PET-OMAD-S (machine-learned potential) run on rhombohedral In7N3Sb4 [R3, No. 146], under 4 GPa pressure finished: minimum optical phonon frequency ω_min at the Γ point (imaginary modes negative) = 31.51 1/cm